P6/mmm SrPd5(10-10) deposited on P4mm BaTiO3(110) was studied in r2SCAN+rVV10 with HSE06 band edges (remark: this method failed a lab check: a barrier's change between two metals on one substrate), where its n-type Schottky barrier equals 0.0274 eV and its p-type Schottky barrier equals 3.26 eV. Within r2SCAN+rVV10, K3LaP2S8 (P21/c) is found to have an effective mass of electrons of 1.50 m_0. A (010) slab of bismuth chromite (Pnma) (a half layer of BiO termination above O, from the bulk band edges) was studied in r2SCAN+U, where its surface ionization potential equals 4.43 eV. Within r²SCAN, β-magnesium arsenide (P-3m1) is found to have a net spin moment of 0.00 Bohr magnetons per atom. P4/nmm Bi2OS2(001) with an I41/amd Sn(110) overlayer was studied in r2SCAN+rVV10, where its shortest interatomic distance across the interface equals 3.57 Å. R-3m PtCoO2(01-12) with a Pm-3m SrMg(100) overlayer, fit 2 was studied in r2SCAN+rVV10, where its work of separation equals 2.47 J/m^2, its shortest interatomic distance across the interface equals 1.96 Å and its contact potential difference V_CPD equals -1.72 eV. Within HSE06 + SOC, ZnSiSb2 (I-42d) is found to have an intrinsic Seebeck coefficient along the a axis at 600 K of -43 μV K⁻¹, an intrinsic Seebeck coefficient along the a axis at 900 K of -63 μV K⁻¹, a thermopower S (undoped, c direction, 600 K) of -107 μV K⁻¹ and a thermopower S (undoped, c direction, 900 K) of -97 μV K⁻¹. Within r2SCAN+rVV10, RbIn3S5 (P2/m) (at 300 K) is found to have a median velocity of phonons carrying heat along the worst-conducting direction of 0.97 km/s and a median relaxation time of heat-carrying phonons along the lowest-κ direction of 6.4 ps. Within WC, a (100) slab of RbSrCl2Br (P4/mbm) (3.8 Å film) (remark: doubtful: it includes the strain energy of another functional's geometry) is found to have a surface energy per unit area of 0.30 J/m^2. Within HSE, hafnium-site barium next to hafnium-site scandium in monoclinic hafnium oxide (P21/c) (remark: the host may rearrange around Ba_Hf–Sc_Hf(0); the host may rearrange around Ba_Hf(0)) is found to have a binding energy for neutral defects (positive if bound) of 1.14 eV. Within r²SCAN, Sr4CdZn (P4/mmm) is found to have a colour parameter L* of 87, a color coordinate a* of -5, a b* value of 25 and a C* (CIELAB color) of 25. Electrons in AgNb(PO4)2 (C2/m) was studied in r2SCAN + SOC, where its Seebeck coefficient α for a doping density of 1e+18/cm³ at 300 K equals -614 μV K⁻¹, its Seebeck coefficient α for a doping density of 1e+19/cm³ at 300 K equals -416 μV K⁻¹, its Seebeck coefficient α for a doping density of 1e+20/cm³ at 300 K equals -229 μV K⁻¹ and its Seebeck coefficient α for a doping density of 1e+21/cm³ at 300 K equals -91 μV K⁻¹. A (10-17) slab of MgZr(BO3)2 (R-3) was studied in r²SCAN, where its surface energy per unit area equals 0.94 J/m^2. Within r²SCAN, Au2ZrAl (Fm-3m) is found to have an average QTAIM atomic volume of Au of 24.3 Å3, an average QTAIM atomic volume of Zr of 13.2 Å3 and an average QTAIM atomic volume of Al of 10.3 Å3. Within r2SCAN with hybrid band edges, amorphous Sc0.8La0.2O1.5 on GaN (remark: a learned potential made the glass) is found to have a valence-edge offset (barrier for holes) of 1.078 eV. Within HSE, In3SCl7 (P3m1) is found to have a calculated lowest direct bandgap of 4.03 eV and a calculated band gap with SOC of 3.96 eV. Fe18Al20Ge (P2/m) was studied in r²SCAN, where its heat of formation equals -0.17 eV/atom. methylammonium hexafluorosilicate (Pnnm) was studied in r2SCAN+rVV10 (remark: without LO-TO splitting), where its maximum zone-center phonon frequency (no LO-TO splitting) equals 3371 1/cm. YNiGa5 (P4/mmm) was studied in r²SCAN, where its superconducting gap Δ equals 0.12 meV, its London penetration length equals 41 nm, its SC coherence length (ξ) equals 920 nm, its electronic specific heat coefficient γ including electron-phonon enhancement equals 8.5 mJ/(K² mol of formula units), its DOS at EF summed over both spin channels equals 0.35 per eV per atom and its Drude plasma energy equals 5.9 eV. Ge2SeTe (Pmn21) was studied in DFT-LDA, where its direction-averaged hole mass mh (harmonic mean) equals 0.232 m_0. Zr3CoGa5 (P-62m) was studied in r²SCAN, where its reflection dip wavelength λ_dip equals 400 nm and its minimum reflectance of the dip equals 47 %. W2Ti2S7Se (P3m1) was studied in GFN1-xTB (tight binding) (remark: doubtful: it relaxed to a cell whose proportions differ from the given one's by over 8%), where its lowest zone-centre optic mode frequency (negative when imaginary) equals 10.61 1/cm. Within r²SCAN, MgRh2PtB (P4/mmm) is found to have a Rh 4d partial density of states at the Fermi level per eV per Rh atom of 1.22, a Pt 5d partial density of states at the Fermi level per eV per Pt atom of 0.72 and a B 2p partial density of states at the Fermi level per eV per B atom of 0.039. Within r²SCAN, Ag2PF6 (C2/c) is found to have an Im ε_inter at ħω = 3 eV of 0.19 and an Im ε_inter at ħω = 5 eV of 2.0.